| Compound | Space group | Functional | Result |
|---|---|---|---|
| LaScTa2O8 | Cm | MACE-MPA-0 (machine-learned potential) | volume of the unit cell 333.4 Å³; number of atoms in the cell 24 |
| CaRu₂Al₃ | No. 123 | DFT-r2SCAN | cell volume V 98.43 Å³; number of formula units Z 1 |
| Mg₂Si | No. 136 | DFT-r2SCAN | unit-cell volume 147.2 Å³; number of formula units Z 2 |
| CaHgOS | No. 186 | DFT (LDA) | volume of the unit cell (Z = 2) 151.6 Å³; volume per atom 18.95 Å³ |
| Lu2InGaN4 | Amm2 | DFT-r2SCAN | unit cell volume 239.9 Å³; number of formula units Z 2 |
| Pd₆Ge₂Si | No. 174 | DFT-PBE | cell volume V 136.6 Å³; number of atoms in the cell 9 |
| La₃CuZrS₇ | No. 173 | DFT-PBEsol | unit-cell volume 549.6 Å³; number of atoms in the cell 24 |
| Na₂PtVO₄ | No. 12 | DFT-PBE | conventional cell volume 220.8 Å³; number of atoms in the cell 16 |
| CaLaS₂ | No. 123 | DFT-PBEsol | unit cell volume (Z = 1) 94.31 Å³ |
| TiAuIn₂ | No. 123 | SOGGA | unit cell volume (Z = 1) 73.97 Å³ |
| Hf4Ta2ReC3N2 | P63/mmc | DFT-r2SCAN | unit cell volume (24 atoms) 305.0 Å³; volume per atom 12.71 Å³ |
| Ir₃Sn₇ | No. 229 | DFT-PBEsol | unit cell volume (Z = 4) 826.0 Å³; volume per atom 20.65 Å³ |
| GeSSe | P2/m | PBE+D3(BJ) | conventional cell volume 125.3 Å³; number of atoms in the cell 6; volume per atom 20.88 Å³ |
| CoPd | No. 166 | DFT-PBEsol | volume of the conventional unit cell (hexagonal axes) 152.6 Å³; number of atoms in the cell 12 |
| NbRhSi | F-43m | vdW-DF-cx | cell volume V 202.9 Å³; number of formula units Z 4 |
| CaIr4Ge6 | I-42m | DFT-r2SCAN | unit cell volume 390.7 Å³; number of formula units Z 2 |